According to r2SCAN+rVV10, BCa$_2$Ir (R3m) has a nearest-neighbour Ir–B distance of 2.11 Å, a nearest-neighbour Ca–B distance of 2.99 Å and a nearest-neighbour Ca–Ir distance of 2.99 Å. According to DFT-r2SCAN, AcAsO$_2$Ti (Cmcm) (T/K = 600) has a heat-carrier mean free path (median) of 6.4 nm, a median group speed of heat-conducting phonon modes of 2.6 km/s and a thermal-conductivity-weighted median phonon lifetime of 2.9 ps. According to DFT-PBEsol, FeGeN$_2$ (P6$_3$/mmc) has a K$_0$ of 206 GPa. At the DFT-HSE06 level, MnMoSe$_3$Te (Pm) (remark: doubtful) shows a highest spin moment of any atom of 3.495 μB. At the DFT-PBEsol level, a (11$\bar{2}$0) slab of Cd$_2$Mg$_2$S$_3$Te (P3m1) (6.3 Å thick) shows a surface ionization energy of 5.62 eV. According to PET-MAD-S 1.6 (machine-learned potential), the (100) surface of ScTi2N2 (Immm) (9.3 Å film) has an E$_{surf}$ of 2.73 J m⁻². At the r2SCAN+rVV10 level, NbS$_3$V (P$\bar{1}$) shows a maximum on-site magnetic moment of 1.77 μB, a μ_0M_s of 0.00 T and an unsigned degree of spin polarisation at E$_F$ of 0.00 %. According to HISS, KPtRbTe$_2$ (Imm2) has a hole conductivity effective mass (directional harmonic mean) of 0.523 m_e, a Hill shear modulus of 10.61 GPa, a Young's modulus E in the Hill approximation of 27.89 GPa, a Hill-averaged Poisson ratio of 0.315, a longitudinal acoustic velocity (polycrystalline average) of 2.649 km/s and a S-wave velocity of the polycrystalline material of 1.376 km/s.